Q: What does DFT-LDA give for monoclinic Sc2GeHfO7 (space group #8)?
A: The conventional cell volume is 286.3 Å³ and the number of atoms in the cell is 22.

Q: What does SevenNet-0 (machine-learned potential) give for rhombohedral Cs12O2Br5Cl3 (space group #155)?
A: The conventional cell volume (hexagonal axes) is 2902 Å³, the number of formula units Z is 3 and the volume per atom is 43.98 Å³.

Task: estimate the r2SCAN+rVV10 result for tetragonal CsTlTe2 (cesium thallium telluride) (space group #140).
Answer: conventional cell volume 630.7 Å³ and number of formula units Z 4

Task: estimate the r2SCAN+D3(BJ) result for rhombohedral Hf2PtSe6 (hafnium platinum selenide) (space group #148).
Answer: conventional cell volume (hexagonal axes) 652.0 Å³ and number of atoms in the cell 27

Q: What does DFT (PBEsol) give for cubic Ba2ZrPbO6 (barium zirconium lead oxide) (space group #225)?
A: The conventional cell volume is 610.1 Å³ and the number of formula units Z is 4.

Q: What does DFT (PBEsol) give for La2AsSb (space group P63/mmc)?
A: The conventional cell volume is 252.3 Å³, the number of formula units Z is 2 and the volume per atom is 31.54 Å³.

Q: What does DFT (PBEsol) give for tetragonal TaRu2Co intermetallic (space group #123)?
A: The conventional cell volume (Z = 1) is 53.80 Å³ and the volume per atom is 13.45 Å³.

Q: What does r2SCAN meta-GGA give for tetragonal LuTaO4 (lutetium tantalate) (space group #88)?
A: The conventional cell volume (Z = 4) is 286.5 Å³ and the volume per atom is 11.94 Å³.

Q: What does SevenNet-l3i5 (machine-learned potential) give for hexagonal CuCoAl intermetallic (space group #189)?
A: The conventional cell volume is 110.3 Å³, the number of formula units Z is 3 and the volume per atom is 12.26 Å³.

Task: estimate the PET-OMat-S (machine-learned potential) result for tetragonal WK2Br5Cl (space group #107).
Answer: conventional cell volume 591.0 Å³, number of formula units Z 2 and volume per atom 32.83 Å³

Task: estimate the WC result for rhombohedral BaCO3 (barium carbonate) (space group #155).
Answer: conventional cell volume (hexagonal axes) 253.5 Å³ and number of formula units Z 3

Task: estimate the DFT (PBEsol) result for orthorhombic iridium monosilicide.
Answer: conventional cell volume 111.8 Å³ and number of formula units Z 4

Q: What does r2SCAN meta-GGA give for orthorhombic NbZn2Ga intermetallic (space group #63)?
A: The conventional cell volume is 243.7 Å³, the number of formula units Z is 4 and the volume per atom is 15.23 Å³.

Task: estimate the DFT (PBEsol) result for tetragonal K2TaNbO6 (potassium tantalum niobium oxide) (space group #123).
Answer: conventional cell volume 126.8 Å³ and number of atoms in the cell 10

Task: estimate the MEAM (force field) result for β-titanium.
Answer: conventional cell volume (2 atoms) 34.84 Å³

Q: What does DFT (PBE) give for cubic ScGe2TaO6 (space group #225)?
A: The conventional cell volume (40 atoms) is 520.9 Å³ and the volume per atom is 13.02 Å³.

Q: What does r2SCAN meta-GGA give for triclinic Sb4Ta2O11 (space group #2)?
A: The conventional cell volume is 499.2 Å³ and the number of formula units Z is 2.

Q: What does r2SCAN meta-GGA give for tetragonal MnPt5 intermetallic (space group #123) (remark: not the ground state)?
A: The conventional cell volume (Z = 1) is 90.86 Å³ and the volume per atom is 15.14 Å³.

Q: What does MACE-MPA-0 (machine-learned potential) give for tetragonal Bi2YAlO6 (bismuth yttrium aluminum oxide) (space group #123)?
A: The conventional cell volume is 138.0 Å³ and the number of formula units Z is 1.

Q: What does SevenNet-l3i5 (machine-learned potential) give for rhombohedral GaAlO3 (gallium aluminum oxide) (space group #148)?
A: The conventional cell volume (hexagonal axes) is 281.7 Å³ and the number of atoms in the cell is 30.

Q: What does r2SCAN meta-GGA give for tetragonal Al2AsSb (space group #129)?
A: The conventional cell volume is 171.6 Å³, the number of formula units Z is 2 and the volume per atom is 21.45 Å³.

Q: What does r2SCAN meta-GGA give for monoclinic Ti6C5 (titanium carbide) (space group #12)?
A: The conventional cell volume (Z = 2) is 244.2 Å³.

Q: What does DFT (PBEsol) give for L12 In3Sc?
A: The conventional cell volume is 88.48 Å³ and the number of atoms in the cell is 4.

Q: What does r2SCAN meta-GGA give for hexagonal HfCuZn intermetallic (space group #187)?
A: The conventional cell volume (3 atoms) is 47.12 Å³ and the volume per atom is 15.71 Å³.